Simulation summary

| crystal | space group | functional | result |
|---|---|---|---|
| HfGeSi2O8 | P3m1 | DFT (PBEsol) | unit-cell volume 250.0 Å³; number of formula units Z 1 |
| AcSBr | P6_3mc | DFT (r2SCAN) | unit-cell volume (Z = 4) 411.7 Å³ |
| LiSeS7 | Cm | BEEF-vdW | unit-cell volume (Z = 2) 414.3 Å³ |
| Hf2Si | I4/mcm | DFT (r2SCAN) | unit-cell volume (Z = 4) 222.4 Å³; volume per atom 18.53 Å³ |
| CuMnTe3 | P-1 | r2SCAN+rVV10 | unit-cell volume 519.6 Å³; number of formula units Z 4 |
| Nb4KrF22 | P1 | r2SCAN+rVV10 | unit-cell volume 393.1 Å³; number of atoms in the cell 27 |
| SrCaSc2O5 | P2_1/c | DFT (r2SCAN) | unit-cell volume (Z = 4) 470.5 Å³ |
| BaSrAlTaO6 | F-43m | DFT (PBEsol) | unit-cell volume (40 atoms) 487.2 Å³ |
| NaN3H | P1 | HSEsol | unit-cell volume 504.8 Å³; number of atoms in the cell 40 |
| Li2ClF | P4/mmm | r2SCAN+D3(BJ)-ATM | unit-cell volume (Z = 1) 50.45 Å³ |
| ZrFe6Sn6 | P6/mmm | DFT (PBE) | unit-cell volume (13 atoms) 222.7 Å³; volume per atom 17.13 Å³ |
| IrPdIn | C2/m | hybrid DFT (HSE06) | unit-cell volume 193.1 Å³; number of atoms in the cell 12 |
| Zn2GeSiN4 | I-4 | DFT (r2SCAN) | unit-cell volume 172.6 Å³; number of formula units Z 2 |
| Cs2K2NiO4 | Cm | PET-OMat-S (machine-learned potential) | unit-cell volume 412.2 Å³; number of formula units Z 2 |
| ordered Na0.5Li0.5TaSe3 | R3 | DFT (PBEsol) | unit-cell volume (hexagonal axes) 677.2 Å³; number of atoms in the cell 30 |
| In2W2Mo3O10 | P-1 | DFT (r2SCAN) | unit-cell volume 495.0 Å³; number of atoms in the cell 34 |
| ScGaO3 | R3c | revPBE | unit-cell volume (hexagonal axes, Z = 6) 333.9 Å³ |
| Ca2LaInSe3S | Pm | hybrid DFT (HSE06) | unit-cell volume 222.7 Å³; number of formula units Z 1 |
| Ag9Pd5 | P3m1 | DFT (PBEsol) | unit-cell volume 221.6 Å³; number of formula units Z 1 |
| Be2Br3I | Cm | rVV10 | unit-cell volume 340.8 Å³; number of formula units Z 2 |
| Cd5SSeTe3 | R3m | DFT (r2SCAN) | unit-cell volume (hexagonal axes) 956.5 Å³; number of formula units Z 3 |
| Sr5CaSn3 | Imm2 | DFT (r2SCAN) | unit-cell volume 749.3 Å³; number of formula units Z 2 |
| Pd2AlSi | P2_1/c | DFT (PBEsol) | unit-cell volume 237.5 Å³; number of atoms in the cell 16 |
| BaPdZn2 | Cmcm | MACE-MPA-0 (machine-learned potential) | unit-cell volume (Z = 4) 388.0 Å³ |